Calculations on YMnCo3B (P6/mmm, no. 191) with r²SCAN yield a PDOS(E<sub>F</sub>) of yttrium 4d orbitals per eV per atom of Y of 0.31, a PDOS(E<sub>F</sub>) of manganese 3d orbitals per eV per atom of Mn of 0.34, a PDOS(E<sub>F</sub>) of cobalt 3d orbitals per eV per atom of Co of 0.85 and a PDOS(E<sub>F</sub>) of boron 2p orbitals per eV per atom of B of 0.14.

With r²SCAN, we obtain for monoclinic AgCaGe<sub>2</sub> (P2<sub>1</sub>/m) a reflectivity (450 nm) of 47 %, a reflectivity (550 nm) of 44 %, a reflectivity (633 nm) of 39 % and a reflectivity (650 nm) of 39 %.

With r2SCAN+rVV10, we obtain for monoclinic Ba<sub>2</sub>CCl<sub>2</sub>N<sub>2</sub> (C2/m) (at 300 K) a thermal-conductivity-weighted median phonon group velocity of 1.9 km/s.

With r²SCAN, we obtain for monoclinic CaIr<sub>2</sub>O<sub>9</sub>Sr<sub>3</sub> (P2<sub>1</sub>/c) (at 600 K) a wavenumber below which vibrational modes carry 50% of the heat current of 47 1/cm and a wavenumber below which vibrational modes carry 90% of the heat current of 92 1/cm.

With PBEsol, we obtain for the (100) surface of SrNbO3 (Pnma) (5.7 Å film) (remark: doubtful) an average DOS within approximately ±0.2 eV of the Fermi level of 0.415 states/eV per atom.

Calculations on Ta2Co2GeSi (P21/m) with r²SCAN yield a compression modulus of 242 GPa.

Calculations on a 2D sheet of BiGaSb<sub>2</sub>Se<sub>6</sub> with HSE06 (remark: doubtful) yield a CBM depth below vacuum of 4.64 eV.

With r2SCAN with HSE06 band edges, we obtain for Ca on In's site in CaIn2S4 (Cccm) a (1+/0) CTL above the VBM of 0.69 eV, a (1+/0) CTL below the CBM of 2.41 eV, a (0/1-) CTL above the VBM of 0.78 eV and a (0/1-) CTL below the CBM of 2.33 eV.

With r2SCAN+rVV10, we obtain for a 2D sheet of monoclinic SbScSe<sub>2</sub>Te (Cm) (2 layers) (remark: doubtful) a CBM depth below vacuum of 4.54 eV.

Calculations on Hf3ZrIr12 (P4/mmm) with r²SCAN yield a (ρλ)_max (worst transport axis) of 9.66 ×10⁻¹⁶ Ω m².

With r²SCAN, we obtain for monoclinic C<sub>3</sub>Hf<sub>2</sub>Nb<sub>4</sub>S<sub>3</sub> (C2/c) a sulfur 3p band centre (filled states only, Fermi level at zero) of -5.58 eV.

With r²SCAN, we obtain for cubic GaNbPt (F-43m) a specific heat at constant volume at 298 K of 0.196 kJ/(kg K).

Calculations on rhombohedral Na<sub>4</sub>P<sub>2</sub>Ra (R-3m) with HSE06 yield a calculated energy gap of 1.34 eV.

Calculations on tetragonal AgLaSb<sub>2</sub> (P4/nmm) with r2SCAN+rVV10 yield a CIE 1976 lightness of 72, a CIELAB a* of 0.00, a CIE b* of -5 and a C* (CIELAB color) of 5.

Calculations on trigonal AlAs<sub>4</sub>In<sub>3</sub> (P3m1) (-0.75% biaxial strain in the (0001) plane) with r²SCAN yield a cell volume per atom of 26.7 Å³/atom.

Calculations on cubic BaRhZn<sub>3</sub> (Pm-3m) with r²SCAN yield an unscreened Drude plasma frequency ħω_p of 4.35 eV, a lowest plasmon excitation energy of 10.45 eV, a solar absorptance of an opaque sample of 57 %, a T<sub>lum</sub> (film thickness 10 nm) of 43 % and an average imaginary part of the interband relative permittivity (800–2500 nm) of 6.2.